According to LDA, Sr2SiSe5 (Cm) has a harmonic average of the effective mass of holes over crystal directions of 0.417 m_e.

According to PBEsol+D3, monoclinic KTl2InF4 (#6) has a harmonic average of the effective mass of holes over crystal directions of 1.676 m_e.

According to rVV10, triclinic C12H10Cl2CdN2O4 (#2) (remark: doubtful) has a harmonic average of the effective mass of holes over crystal directions of 1.993 m_e.

According to r2SCAN, tetragonal AgIn2AsS2 (#119) (remark: doubtful: the gap is so narrow that the bands may be inverted) has a harmonic average of the effective mass of holes over crystal directions of 0.125 m_e.

At the r2SCAN level, monoclinic C6H4BBrO2 (#15) (-2.25% (001) biaxial strain, out-of-plane dimension fixed) (remark: doubtful) shows a harmonic average of the effective mass of holes over crystal directions of 3.002 m_e.

At the PBEsol level, monoclinic Rb4TeSeS4 (#8) (remark: doubtful: two programs disagree under PBEsol) shows a harmonic average of the effective mass of holes over crystal directions of 1.584 m_e.

At the r2SCAN+D3(BJ) level, monoclinic Hf3TeSe2H3I3 (#8) shows a harmonic average of the effective mass of holes over crystal directions of 0.727 m_e, a highest zone-center phonon frequency of the computed cell of 1070 cm⁻¹ and a mixing energy relative to HfTeHI and HfSeHI in the R3m structure of 1.950 meV/atom.

At the HSE06 level, monoclinic Sn3SiGe2N8 (#8) shows a harmonic average of the effective mass of holes over crystal directions of 0.753 m_e, a VRH shear modulus G of 135.8 GPa, a VRH Young's modulus of 339.3 GPa, a mixing energy relative to Sn3Ge3N8 and Sn3Si3N8 in the Imm2 structure of -9.213 meV/atom, a Hill-averaged Poisson ratio of 0.250 and an empirically estimated Vickers hardness of 20.50 GPa.

According to MGGAC, monoclinic AuNCO (#6) (remark: doubtful) has a harmonic average of the effective mass of holes over crystal directions of 0.878 m_e.

At the TASK level, CaInI3 (R3m) shows a harmonic average of the effective mass of holes over crystal directions of 1.323 m_e.

At the mBEEF level, tetragonal Rb2ZrClBr5 (#107) (remark: doubtful) shows a harmonic average of the effective mass of holes over crystal directions of 1.392 m_e.

According to LDA, monoclinic Cs2Hg2Br2I3Cl (#6) (remark: doubtful) has a harmonic average of the effective mass of holes over crystal directions of 1.736 m_e.

According to r2SCAN, monoclinic BaKAuF6 (#5) (remark: doubtful) has a harmonic average of the effective mass of holes over crystal directions of 5.004 m_e.

At the PBEsol level, orthorhombic Pb3TeO4I2 (#38) (remark: doubtful) shows a harmonic average of the effective mass of holes over crystal directions of 1.232 m_e.

According to r2SCAN+D4, monoclinic Sr2Bi2O2Te3 (#12) (remark: doubtful) has a harmonic average of the effective mass of holes over crystal directions of 0.277 m_e.

At the r2SCAN level, monoclinic C38H22 (#14) (under 2 GPa pressure) shows a harmonic average of the effective mass of holes over crystal directions of 2.359 m_e.

According to r2SCAN, TaIrCoAl (R3m) has a harmonic average of the effective mass of holes over crystal directions of 1.038 m_e and a maximum site-projected spin moment of 1.661 Bohr magnetons.

According to rVV10, CCl3F3Sn (C2/m) has a harmonic average of the effective mass of holes over crystal directions of 2.911 m_e.

At the LDA level, rhombohedral Ca2NCl (#166) (shear strain of +4.5% between the [1-100] and [11-20] directions) (remark: doubtful) shows a harmonic average of the effective mass of holes over crystal directions of 1.886 m_e.

According to AM05, cubic KBaSb (#216) (remark: doubtful) has a harmonic average of the effective mass of holes over crystal directions of 1.115 m_e.

According to r2SCAN, monoclinic Zn2La2CuAgP4 (#8) has a harmonic average of the effective mass of holes over crystal directions of 0.304 m_e.

According to WC, tetragonal ZrSiSe4 (#141) has a harmonic average of the effective mass of holes over crystal directions of 0.903 m_e.

At the r2SCAN level, Lu2CCl2 (R-3m) shows a harmonic average of the effective mass of holes over crystal directions of 0.981 m_e.

According to r2SCAN+D3(BJ), monoclinic AlPSe (#11) has a harmonic average of the effective mass of holes over crystal directions of 0.885 m_e, a VRH shear modulus G of 12.36 GPa, a VRH Young's modulus of 31.38 GPa and a Hill-averaged Poisson ratio of 0.270.